First-principles data

formula & symmetry & method & result \\
\hline
ordered ZnS0.5Se0.5 & I41/amd, #141 & GGA-PBEsol & unit cell volume 273.8 Å³; number of atoms in the cell 16 \\
iron oxyhydroxide & Pm, #6 & r2SCAN+U & cell volume V 246.0 Å³; number of atoms in the cell 20; volume per atom 12.30 Å³ \\
MgNa2SiS4 & I-42m, #121 & r2SCAN+rVV10 & unit-cell volume 314.9 Å³; number of formula units Z 2 \\
Cd2Pb3S3Te2 & R3m, #160 & r²SCAN & unit cell volume (hexagonal axes, Z = 3) 810.8 Å³ \\
Ag4Y3LaO4 & I4mm, #107 & r²SCAN & cell volume (Z = 2) 458.1 Å³ \\
Ga5InN6 & P3m1, #156 & GGA-PBEsol & cell volume V (12 atoms) 144.3 Å³ \\
lithium aluminum sulfate & P-4, #81 & r²SCAN & unit cell volume 175.4 Å³; number of atoms in the cell 12; volume per atom 14.62 Å³ \\
ordered BiSbS1.5TeSe0.5 & Cm, #8 & PET-OMAD-S+D3(BJ) (machine-learned potential) & unit cell volume 505.8 Å³; number of atoms in the cell 20 \\
AlCuPtNi & F-43m, #216 & EAM (force field) & volume of the unit cell (Z = 4) 202.8 Å³ \\
Al2Pt2Co & Imm2, #44 & EAM (force field) & unit-cell volume 144.6 Å³; number of atoms in the cell 10 \\
CuAu-ordered Ga2AsSb & P-4m2 & vdW-DF-cx & cell volume 105.8 Å³; number of formula units Z 1; volume per atom 26.46 Å³ \\
MoV7Nb3Ti & R3m, #160 & r²SCAN & unit cell volume (hexagonal axes) 547.9 Å³; number of atoms in the cell 36 \\